{"compound": "orthorhombic YNaSSe", "space_group": "Cmm2", "system": "using the YAgSSe cell parameters", "method": "PBEsol", "remark": "without LO-TO splitting", "maximum zone-center phonon frequency (no LO-TO splitting) [1/cm]": 410}
{"compound": "orthorhombic Np3PS2", "space_group": "Immm", "method": "HSE06", "calculated energy gap [eV]": 0.00}
{"compound": "C12H10N2O5", "space_group": "P-1", "method": "r2SCAN+rVV10 shifted to the HSE06 gap", "refractive index in the long-wavelength limit": 1.85, "optical permittivity ε_opt": 3.42, "refractive index at a wavelength of 589 nm": 1.95, "zero-frequency electronic birefringence Δn(0)": 0.511, "Δn at 589 nm": 0.670, "Vd": 9.2}
{"compound": "TcB3O8", "space_group": "P212121", "method": "HSE06", "calculated energy gap [eV]": 3.96}
{"compound": "alpha-manganese(III) oxide hydroxide", "system": "absolute temperature 300 K", "method": "r2SCAN+U", "phonon frequency below which 50% of the heat is carried [1/cm]": 102, "phonon frequency below which 90% of the heat is carried [1/cm]": 240}
{"compound": "trigonal CuAg8", "space_group": "P-31m", "method": "r2SCAN", "shortest Ag–Ag distance [Å]": 2.83, "closest Cu–Ag contact distance [Å]": 2.83}
{"compound": "orthorhombic ordered ZrTa0.5Nb0.5Ge", "space_group": "Immm", "method": "HSE06", "calculated energy gap [eV]": 0.00}
{"compound": "melt-quenched amorphous zirconium hafnium lanthanum titanium oxide (Zr0.35Hf0.25La0.25Ti0.15O1.875)", "method": "r2SCAN+rVV10", "remark": "a learned potential made the glass", "Cahill-Pohl minimum thermal conductivity at room temperature [W/mK]": 0.90, "Cahill–Pohl κ_min in the high-temperature limit [W/mK]": 1.0, "longitudinal acoustic (LA) sound velocity vLA [km s⁻¹]": 4.96, "vT [km s⁻¹]": 2.57}